Q: What does r2SCAN+rVV10 give for ZrRu2O7 (P21)?
A: The cell volume V is 864.0 Å³, the number of formula units Z is 8 and the volume per atom is 10.80 Å³.

Q: What does HSE06 give for MgCaSrP2 (Cmc21)?
A: The cell volume V is 498.1 Å³ and the number of formula units Z is 4.

Q: What does r2SCAN give for Pt5Fe11 (P4/mmm)?
A: The cell volume V is 213.0 Å³ and the number of atoms in the cell is 16.

Q: What does PBEsol give for Sn3CuSr (I4mm)?
A: The cell volume V is 252.1 Å³ and the number of formula units Z is 2.

Q: What does MACE-MPA-0 (machine-learned potential) give for CrCS (Pmn21) (remark: doubtful: it relaxed to a cell whose proportions differ from the given one's by over 8%)?
A: The cell volume V (Z = 2) is 72.27 Å³ and the volume per atom is 12.04 Å³.

Task: estimate the r2SCAN result for BaB2O4 (C2).
Answer: cell volume V 197.3 Å³ and number of atoms in the cell 14

Q: What does r2SCAN+D4 give for LiH2PO4·H2O (P21)?
A: The cell volume V (Z = 2) is 194.5 Å³ and the volume per atom is 8.840 Å³.

Q: What does PET-OMat-S (machine-learned potential) give for marcasite-type FeSe2?
A: The cell volume V (6 atoms) is 99.54 Å³.

Q: What does vdW-DF3-opt1 give for Cu2AuPtPd (Cm)?
A: The cell volume V is 141.2 Å³ and the number of atoms in the cell is 10.

Task: estimate the r2SCAN+rVV10 result for BiPr (Fm-3m).
Answer: cell volume V (8 atoms) 277.3 Å³ and volume per atom 34.66 Å³

Task: estimate the r2SCAN+rVV10 result for TaTiBa2O6 (Fm-3m).
Answer: cell volume V 528.8 Å³ and number of formula units Z 4

Task: estimate the r2SCAN result for ZrMgN2 (R-3m).
Answer: cell volume V (hexagonal axes, Z = 3) 137.3 Å³

Q: What does r2SCAN give for Cu4BP (P4/mmm)?
A: The cell volume V is 71.48 Å³, the number of formula units Z is 1 and the volume per atom is 11.91 Å³.

Q: What does r2SCAN+U give for CrAlBeO4 (Pnma)?
A: The cell volume V is 241.6 Å³, the number of atoms in the cell is 28 and the volume per atom is 8.630 Å³.

Q: What does r2SCAN-L give for MoTa (Fd-3m)?
A: The cell volume V (16 atoms) is 269.6 Å³.

Q: What does PET-OMat-S (machine-learned potential) give for RhTeS2 (C2/m)?
A: The cell volume V (Z = 2) is 171.5 Å³.

Task: estimate the r2SCAN result for Ba2HF10P (P-1).
Answer: cell volume V 203.1 Å³, number of formula units Z 1 and volume per atom 14.51 Å³

Task: estimate the SevenNet-l3i5 (machine-learned potential) result for AlInN2 (Pmn21).
Answer: cell volume V 105.0 Å³ and number of formula units Z 2

Task: estimate the r2SCAN+rVV10 result for CsScBr3 (P63/mmc).
Answer: cell volume V 318.1 Å³ and number of atoms in the cell 10

Task: estimate the PBE result for Cu2Pd5 (C2/m).
Answer: cell volume V (14 atoms) 202.4 Å³ and volume per atom 14.46 Å³

Q: What does r2SCAN+rVV10 give for RbCsTe (F-43m)?
A: The cell volume V is 655.7 Å³ and the number of formula units Z is 4.

Q: What does r2SCAN give for Ga3In4As7 (R3m)?
A: The cell volume V (hexagonal axes, Z = 3) is 1093 Å³ and the volume per atom is 26.03 Å³.

Task: estimate the PET-MAD-S 1.6 (machine-learned potential) result for TlAuPd2 (Pm-3m).
Answer: cell volume V (16 atoms) 280.9 Å³

Task: estimate the r2SCAN result for Sm2GeB2O8 (Pbcn).
Answer: cell volume V (Z = 4) 566.8 Å³ and volume per atom 10.90 Å³